Computed values

Crystal & Space group & Theory & Result \\
\hline
ZrNb$_{3}$Pd$_{4}$Ga$_{4}$ & Cm & PBEsol & cell volume 372.5 Å³; number of atoms in the cell 24 \\
In3Ga3PSb5 & Pmm2 & r²SCAN & cell volume (Z = 1) 292.7 Å³ \\
NbMoCo6 & P-6m2 & MACE-MPA-0 (machine-learned potential) & cell volume 94.99 Å³; number of formula units Z 1; volume per atom 11.87 Å³ \\
BaLa2CrS5 & I4/mcm & PBE & cell volume (36 atoms) 876.6 Å³; volume per atom 24.35 Å³ \\
BP & Fm-3m & PET-OMat-S (machine-learned potential) & cell volume (Z = 4) 77.62 Å³; volume per atom 9.702 Å³ \\
Ti$_{2}$Ag$_{3}$ & Cmcm & PBEsol & cell volume (Z = 4) 329.3 Å³ \\
TiSn$_{2}$S$_{3}$Se$_{3}$ & P3m1 & optB88-vdW & cell volume (Z = 1) 216.8 Å³ \\
Ge$_{2}$SnSiO$_{8}$ & P-1 & rigid-ion Morse (force field) & cell volume 116.7 Å³; number of formula units Z 1 \\
fluorite TiO2 & Fm-3m & Buckingham (force field) & cell volume 111.0 Å³; number of formula units Z 4 \\
Ta$_{2}$NiB$_{2}$ & P4/mbm & r²SCAN & cell volume 111.1 Å³; number of atoms in the cell 10; volume per atom 11.11 Å³ \\
AlTi$_{4}$N$_{5}$ & I4/mmm & r²SCAN & cell volume (Z = 2) 185.6 Å³ \\
CaRh$_{2}$GaGe & I4mm & r²SCAN & cell volume (10 atoms) 179.9 Å³; volume per atom 17.99 Å³ \\